Calculated properties

| Formula | Space group | System | Method | Result |
|---|---|---|---|---|
| tetragonal In<sub>2</sub>Pd | I4/mcm | biaxially strained by -0.8% in the (100) plane | MACE-MPA-0 (machine-learned potential) | minimum optical phonon frequency ω<sub>min</sub> at the Γ point (imaginary modes negative) 65.19 1/cm |
| triclinic CaGe<sub>2</sub>O<sub>5</sub> | P-1 | - | GGA-PBEsol | minimum optical phonon frequency ω<sub>min</sub> at the Γ point (imaginary modes negative) 101.4 1/cm |
| rhombohedral Hf<sub>3</sub>N | R-3c | - | GGA-PBEsol | minimum optical phonon frequency ω<sub>min</sub> at the Γ point (imaginary modes negative) 87.77 1/cm; basal-plane resistivity due to electron-phonon scattering at 300 K 79.58 μΩ·cm; phonon-limited electrical resistivity ρ<sub>c</sub> at 300 K 40.08 μΩ·cm; e-ph coupling constant 0.494; electronic mean free path at T = 300 K 2.722 nm |
| cubic titanium disulphide | - | biaxially strained by -0.75% in the (110) plane | r2SCAN meta-GGA | minimum optical phonon frequency ω<sub>min</sub> at the Γ point (imaginary modes negative) -49.76 1/cm |
| tetragonal Si<sub>7</sub>C | P-4m2 | biaxially strained by -2.4% in the (110) plane | GGA-PBEsol | minimum optical phonon frequency ω<sub>min</sub> at the Γ point (imaginary modes negative) 86.51 1/cm; average κ<sub>L</sub> at 300 K 31.34 W/mK; lattice thermal conductivity perpendicular to the c axis at 300 K 35.88 W/mK; lattice contribution to the c-axis thermal conductivity at 300 K 22.27 W/mK; Tr(κ<sub>L</sub>)/3 at 300 K with zero isotopic mass variance 32.11 W/mK |
| MgRuGa | I4mm | - | HSE06 hybrid DFT | minimum optical phonon frequency ω<sub>min</sub> at the Γ point (imaginary modes negative) 165.9 1/cm |
| Ti2NbSi2 | P4/mbm | - | SevenNet-l3i5 (machine-learned potential) | minimum optical phonon frequency ω<sub>min</sub> at the Γ point (imaginary modes negative) 112.2 1/cm |
| tetragonal Sn<sub>4</sub>C<sub>5</sub> | I4/m | - | GGA-PBEsol | minimum optical phonon frequency ω<sub>min</sub> at the Γ point (imaginary modes negative) 109.8 1/cm |
| η-AuSn4 | Ccce | +3% uniaxial strain along [100], other dimensions held | MACE-MPA-0 (machine-learned potential) | minimum optical phonon frequency ω<sub>min</sub> at the Γ point (imaginary modes negative) 12.24 1/cm |
| tetragonal GaZn<sub>2</sub>PN<sub>4</sub> | I-4 | biaxially strained by +3% in the (001) plane | r2SCAN meta-GGA | minimum optical phonon frequency ω<sub>min</sub> at the Γ point (imaginary modes negative) 170.6 1/cm |
| Ba4TeSI2 | P2/m | - | HSE06 hybrid DFT | minimum optical phonon frequency ω<sub>min</sub> at the Γ point (imaginary modes negative) 45.29 1/cm |
| monoclinic Cd<sub>2</sub>PbRb<sub>2</sub>Se<sub>4</sub> | C2/m | - | GGA-PBEsol | minimum optical phonon frequency ω<sub>min</sub> at the Γ point (imaginary modes negative) 35.12 1/cm; average ε<sub>∞</sub> 6.502; directionally averaged long-wavelength refractive index 2.550 |
| CaYCo2Ge2 | P-3m1 | - | HSE06 hybrid DFT | minimum optical phonon frequency ω<sub>min</sub> at the Γ point (imaginary modes negative) 101.5 1/cm |
| cubic Ag<sub>4</sub>PdSc | F-43m | - | GGA-PBEsol | minimum optical phonon frequency ω<sub>min</sub> at the Γ point (imaginary modes negative) -30.09 1/cm |
| trigonal AlIn<sub>2</sub>P<sub>2</sub>Sb | P3m1 | constrained to the In<sub>2</sub>GaP<sub>2</sub>Sb lattice | GGA-PBEsol | minimum optical phonon frequency ω<sub>min</sub> at the Γ point (imaginary modes negative) 36.22 1/cm |
| K5AuO2Se | P4/mmm | on the lattice of K5AuO2Te | MACE-MPA-0+D3(BJ) (machine-learned potential) | minimum optical phonon frequency ω<sub>min</sub> at the Γ point (imaginary modes negative) 59.19 1/cm |